[r2SCAN with HSE06 band edges] NbGaSr2O6 (I4/m), point defect Si_Ga, in the growth limit that most favours this defect (remark: further charges may be stable): formation energy with Fermi level at valence band top (charge +1) = -2.54 eV, formation energy with Fermi level at valence band top (charge 0) = 1.67 eV
[r2SCAN with HSE06 band edges] WZnO3F2 (Cmcm), point defect Li_Zn, in the growth limit that most favours this defect (remark: further charges may be stable): formation energy with Fermi level at valence band top (charge 0) = 1.86 eV, formation energy with Fermi level at valence band top (charge -1) = 3.24 eV